Simulation summary

formula; space group; theory; result
monoclinic BiWSbO6; C2; r²SCAN; elastic constant C46 -5.1 GPa
RuPtP; Pnma; r²SCAN; "elastic constant C11 366 GPa; elastic constant C12 257 GPa; elastic constant C13 97.1 GPa; elastic constant C22 336 GPa; elastic constant C23 173 GPa; elastic constant C33 397 GPa"
monoclinic Zr4PTe5; C2/m; r2SCAN+rVV10; "elastic constant C11 130 GPa; elastic constant C12 17.9 GPa; elastic constant C13 18.5 GPa; elastic constant C22 125 GPa; elastic constant C23 45.2 GPa; elastic constant C33 113 GPa"
monoclinic Y4In2O; P21/m; r²SCAN; "elastic constant C11 106 GPa; elastic constant C12 24.1 GPa; elastic constant C13 37.5 GPa; elastic constant C22 104 GPa; elastic constant C23 35.0 GPa; elastic constant C33 123 GPa"
monoclinic Mg4Pd2Au3; C2/m; r²SCAN; "elastic constant C11 148 GPa; elastic constant C12 96.0 GPa; elastic constant C13 70.9 GPa; elastic constant C22 142 GPa; elastic constant C23 84.6 GPa; elastic constant C33 162 GPa"
tetragonal MnTiSnO6; P42nm; r2SCAN+U and HSE06; "elastic constant C11 288 GPa; elastic constant C12 198 GPa; elastic constant C13 157 GPa; elastic constant C33 461 GPa; elastic constant C44 121 GPa; elastic constant C66 223 GPa"
triclinic C24H20N2O6; P-1; r2SCAN+rVV10; "elastic constant C45 -2.3 GPa; elastic constant C46 0.0 GPa; elastic constant C56 7.0 GPa"
Pb2AuI7; P-1; r2SCAN+rVV10; "elastic constant C24 -0.1 GPa; elastic constant C25 -3.0 GPa; elastic constant C26 0.1 GPa; elastic constant C34 1.9 GPa; elastic constant C35 -2.8 GPa; elastic constant C36 0.2 GPa"
monoclinic RbAuBr3; C2/m; r2SCAN+rVV10; "elastic constant C44 7.4 GPa; elastic constant C55 11.3 GPa; elastic constant C66 6.5 GPa; elastic constant C15 2.6 GPa; elastic constant C25 -7.1 GPa; elastic constant C35 0.0 GPa"
monoclinic Eu2O2(SO4); C2/c; r²SCAN; "elastic constant C11 167 GPa; elastic constant C12 98.2 GPa; elastic constant C13 83.5 GPa; elastic constant C22 191 GPa; elastic constant C23 79.2 GPa; elastic constant C33 188 GPa"
monoclinic V2Pd3Pt4; C2/m; r²SCAN; elastic constant C46 6.1 GPa
tetragonal ThCo2Ge2; I4/mmm; r²SCAN; "elastic constant C11 242 GPa; elastic constant C12 95.4 GPa; elastic constant C13 96.9 GPa; elastic constant C33 225 GPa; elastic constant C44 79.0 GPa; elastic constant C66 78.3 GPa"
monoclinic C8H8FNO; Cc; r2SCAN+rVV10; "elastic constant C44 3.0 GPa; elastic constant C55 2.0 GPa; elastic constant C66 12.9 GPa; elastic constant C15 -0.6 GPa; elastic constant C25 -0.3 GPa; elastic constant C35 -3.6 GPa"
Ta14NbRh; Cmmm; r²SCAN; "elastic constant C11 297 GPa; elastic constant C12 161 GPa; elastic constant C13 159 GPa; elastic constant C22 298 GPa; elastic constant C23 164 GPa; elastic constant C33 299 GPa"
triclinic AgIn3Se5; P1; r2SCAN+rVV10; "elastic constant C11 45.7 GPa; elastic constant C12 30.7 GPa; elastic constant C13 29.3 GPa; elastic constant C22 61.6 GPa; elastic constant C23 20.8 GPa; elastic constant C33 51.1 GPa"
tetragonal Sr2TiNbO6; P4/mmm; r2SCAN+U; "elastic constant C11 367 GPa; elastic constant C12 97.7 GPa; elastic constant C13 99.2 GPa; elastic constant C33 356 GPa; elastic constant C44 92.6 GPa; elastic constant C66 92.5 GPa"